At the DFT (LDA) level, Cd3 Hg1 S3 Te1 [R3m] (remark: doubtful: it includes the strain energy of another functional's geometry) shows a formation energy of -0.46 eV atom⁻¹.
At the DFT-r2SCAN level, B7 Nb3 Ni1 [Cmcm] shows a formation energy of -0.60 eV atom⁻¹.
According to DFT (LDA), Cd4 S3 Se1 [I4/mmm] (remark: doubtful: it includes the strain energy of another functional's geometry) has a formation energy of -0.54 eV atom⁻¹.
At the DFT-r2SCAN level, C2 Cs1 S6 Sc1 [R-3] shows a formation energy of -0.60 eV atom⁻¹.
According to DFT-r2SCAN, Ca2Zn2Al [Immm] has a formation energy of -0.33 eV atom⁻¹.
At the DFT-r2SCAN level, Au4 Mn1 Sc1 [P4/mmm] shows a formation energy of -0.57 eV atom⁻¹.
According to DFT-r2SCAN, Mg4 Pt4 Sc5 [I4/m] has a formation energy of -0.88 eV atom⁻¹.
According to optB88-vdW, BeZnSi2As4 [I-4] has a formation energy of -0.20 eV atom⁻¹.
At the r2SCAN+U level, Tl3CuZn2F9 [C2/m] shows a formation energy of -2.21 eV atom⁻¹.
According to DFT-r2SCAN, Ni13Cu3 [Amm2] has a formation energy of 0.04 eV atom⁻¹.
At the rev-vdW-DF2 level, InGaAlBSb4 [I-4] shows a formation energy of 0.08 eV atom⁻¹.
According to DFT-r2SCAN, Pt4Ag7 [Cm] has a formation energy of -0.03 eV atom⁻¹.